[r2SCAN with HSE06 band edges] Pd3Tl on amorphous HfO2 (remark: a learned potential made the glass; doubtful): hole barrier = 3.274 eV
[r2SCAN with HSE06 band edges] Zn3Co on amorphous HfO2 (remark: a learned potential made the glass; doubtful): hole barrier = 4.05 eV
[r2SCAN with HSE06 band edges] crystalline TaAlN2 on amorphous HfO2 with 4.5 O/nm² between them (remark: a learned potential made the glass; doubtful): hole barrier = 3.951 eV
[r2SCAN+rVV10 with HSE06 band edges] monolayer BiOI in contact with Tl(0001) (remark: this method failed a lab check: a barrier's change between two contacts, against spectra): hole barrier = 2.62 eV
[r2SCAN with HSE06 band edges] largely disordered Cd on amorphous Al2O3 with 4.5 O/nm² between them (remark: a learned potential made the glass; doubtful): hole barrier = 3.407 eV
[r2SCAN with HSE06 band edges] largely disordered Zr3Ti on amorphous ZrO2 with 7 O/nm² between them (remark: a learned potential made the glass; doubtful): hole barrier = 4.396 eV
[r2SCAN with HSE06 band edges] Zn3Ta on amorphous SiO2 (remark: a learned potential made the glass; doubtful): hole barrier = 5.076 eV
[r2SCAN with HSE06 band edges] largely disordered CuY/amorphous HfSiO4, with 4.5 interfacial O atoms per nm² (remark: a learned potential made the glass; doubtful): hole barrier = 5.03 eV
[r2SCAN with HSE06 band edges] largely disordered Zn3Nb/amorphous ZrO2, with 4.5 interfacial O atoms per nm² (remark: a learned potential made the glass; doubtful): hole barrier = 3.627 eV
[r2SCAN+rVV10 with HSE06 band edges] Ta4AlC3(0001)/Bi2OS2(001) stack (remark: this method failed a lab check: a barrier's change between two metals on one substrate): hole barrier = 1.44 eV
[r2SCAN with hybrid band edges] amorphous Ti0.6Ga0.4O1.31N0.33 on GaN (remark: a learned potential made the glass): hole barrier = 0.147 eV
[r2SCAN+rVV10 with HSE06 band edges] NiGe(001)/Bi2SiO5(100) stack (remark: this method failed a lab check: a barrier's change between two metals on one substrate): hole barrier = 2.43 eV
[r2SCAN with dielectric-dependent hybrid r2SCAN band edges] amorphous Al2O3 on top of GaP(100) (remark: a learned potential made the glass; this method failed its lab check): hole barrier = 3.56 eV, photoemission threshold = 3.80 eV
[r2SCAN with HSE06 band edges] AgCo on amorphous Al2O3 (remark: a learned potential made the glass; doubtful): hole barrier = 4.285 eV
[r2SCAN with hybrid band edges] amorphous Si0.8In0.2O1.16N0.5 on top of GaN (remark: a learned potential made the glass): hole barrier = 0.588 eV
[r2SCAN with HSE06 band edges] largely disordered RhTi/amorphous HfO2, with 4.5 interfacial O atoms per nm² (remark: a learned potential made the glass; doubtful): hole barrier = 4.048 eV
[r2SCAN with HSE06 band edges] Au3Ti/amorphous ZrO2 (remark: a learned potential made the glass; doubtful): hole barrier = 3.77 eV
[r2SCAN with HSE06 band edges] crystalline Hf3TiN4/amorphous ZrO2, with 2 interfacial O atoms per nm² (remark: a learned potential made the glass; doubtful): hole barrier = 4.103 eV
[r2SCAN with HSE06 band edges] largely disordered Cd3Mo/amorphous HfO2, with 4.5 interfacial O atoms per nm² (remark: a learned potential made the glass; doubtful): hole barrier = 3.298 eV
[r2SCAN with HSE06 band edges] crystalline WN/amorphous ZrO2, with 2 interfacial O atoms per nm² (remark: a learned potential made the glass; doubtful): hole barrier = 3.863 eV
[r2SCAN with hybrid band edges] amorphous Hf0.6Ti0.4O2 on top of GaN (remark: a learned potential made the glass): hole barrier = 0.921 eV
[r2SCAN with hybrid band edges] amorphous Ca0.7Ti0.3O1.3 on top of GaN (remark: a learned potential made the glass): hole barrier = 0.998 eV
[r2SCAN with hybrid band edges] amorphous Ta0.6Y0.4O2.1 on top of 4H-SiC (remark: a learned potential made the glass): hole barrier = 2.554 eV
[r2SCAN with hybrid band edges] amorphous Hf0.5Sr0.5O1.29N0.14 on GaN (remark: a learned potential made the glass): hole barrier = -0.39 eV